DFT results

zinc germanium nitride (P-6m2) | PBE+D3(BJ) | unit-cell volume (4 atoms): 51.77 Å³
Ti2HfThO8 (I-4) | DFT-r2SCAN | volume of the conventional unit cell: 283.4 Å³ | number of atoms in the cell: 24
ordered Rb0.5K0.5BH4 (R-3m) | DFT-r2SCAN | unit cell volume (hexagonal axes, 36 atoms): 462.6 Å³
Ga3Ir3NbTa2 (Amm2) | DFT-PBEsol | conventional cell volume (18 atoms): 275.1 Å³
Ir2Y3Si4 (C2/m) | DFT-r2SCAN | volume of the unit cell: 336.6 Å³ | number of atoms in the cell: 18 | volume per atom: 18.70 Å³
Ta3C2P (P6_3/mmc) | DFT-r2SCAN | unit-cell volume (12 atoms): 150.6 Å³
CuAu2 (P-1) | DFT (LDA) | unit cell volume: 44.55 Å³ | number of atoms in the cell: 3
Cr3MoO12 (R-3) | DFT-PBE | unit cell volume (hexagonal axes): 601.0 Å³ | number of atoms in the cell: 48
cadmium tin phosphide (P3m1) | DFT-PBE | conventional cell volume (4 atoms): 106.4 Å³
BiBa3NaO6 (R-3c) | DFT (LDA) | conventional cell volume (hexagonal axes, 66 atoms): 1102 Å³ | volume per atom: 16.70 Å³
RbGaS2 (C2/c) | DFT-r2SCAN | volume of the conventional unit cell: 1697 Å³ | number of atoms in the cell: 64
Zn2Ag5Ba (Immm) | DFT-r2SCAN | unit cell volume: 337.9 Å³ | number of formula units Z: 2
IrBi2Se5 (P-1) | r²SCAN+rVV10 | cell volume: 1740 Å³ | number of formula units Z: 8 | volume per atom: 27.18 Å³
BaSi2 (Fddd) | PET-OMat-S (machine-learned potential) | volume of the conventional unit cell: 618.0 Å³ | number of formula units Z: 8 | volume per atom: 25.75 Å³
Sb4SeTe5 (R-3m) | PBE+D3(BJ) | volume of the conventional unit cell (hexagonal axes): 916.4 Å³ | number of formula units Z: 3 | volume per atom: 30.55 Å³
β-quartz GeO2 (P6222) | DFT-PBE | unit cell volume (Z = 3): 151.7 Å³ | volume per atom: 16.86 Å³
NiSc2Si3 (Pmmn) | DFT-r2SCAN | volume of the conventional unit cell: 190.1 Å³ | number of atoms in the cell: 12
NbWMo (P3m1) | PET-OMat-S (machine-learned potential) | cell volume: 49.91 Å³ | number of atoms in the cell: 3 | volume per atom: 16.64 Å³
Nd2LiS3 (Immm) | DFT-r2SCAN | volume of the unit cell: 274.0 Å³ | number of atoms in the cell: 12
beryllium carbide (Fm-3m) | revPBE+D3 | cell volume: 76.32 Å³ | number of formula units Z: 4
Ca2SrS3 (P-3m1) | DFT-PBEsol | unit cell volume: 142.8 Å³ | number of atoms in the cell: 6 | volume per atom: 23.80 Å³
PbSO3 (P21/m) | PET-OMat-S (machine-learned potential) | conventional cell volume (10 atoms): 154.0 Å³
RbLiGd2S4 (Cmcm) | DFT-r2SCAN | cell volume V: 786.6 Å³ | number of formula units Z: 4 | volume per atom: 24.58 Å³
NiAs-type titanium monosulfide | DFT-r2SCAN | volume of the conventional unit cell (Z = 2): 59.31 Å³ | volume per atom: 14.83 Å³
K3YLu2Te6 (C2/m) | DFT-r2SCAN | unit-cell volume (Z = 2): 836.8 Å³
AlCuTi (F-43m) | SevenNet-0 (machine-learned potential) | unit cell volume: 196.1 Å³ | number of atoms in the cell: 12
ZnNiCaSi (Cmcm) | DFT-PBEsol | unit-cell volume (Z = 4): 275.8 Å³
Bi2Ag3Rb2Cs (R-3m) | DFT-PBE | cell volume V (hexagonal axes): 901.2 Å³ | number of formula units Z: 3
vacancy-ordered double perovskite cesium hexachlorotungstate(IV) | MACE-MPA-0 (machine-learned potential) | cell volume: 1217 Å³ | number of atoms in the cell: 36
antiferroelectric sodium cyanide | DFT-PBEsol | unit cell volume (Z = 2): 94.20 Å³ | volume per atom: 15.70 Å³
CFTSe (Fmm2) | MACE-MPA-0 (machine-learned potential) | unit cell volume (Z = 4): 754.4 Å³
Fe2Co3Ag3 (P4mm) | DFT-PBE | cell volume V: 111.2 Å³ | number of formula units Z: 1